Within r2SCAN+SOC, Rb2LiNbS4 (Fddd) is found to have a spin splitting of the valence band of 0.00 meV, a spin-splitting parameter α of the valence band of 0.00 eV Å, a conduction-electron spin splitting of 0.00 meV and a spin-splitting coefficient α for conduction electrons of 0.00 eV Å.
Zn3(AsO4)2 (P21/c) was studied in r2SCAN+SOC, where its spin splitting of the valence band equals 0.00 meV, its spin-splitting parameter α of the valence band equals 0.00 eV Å, its conduction-electron spin splitting equals 0.00 meV and its spin-splitting coefficient α for conduction electrons equals 0.00 eV Å.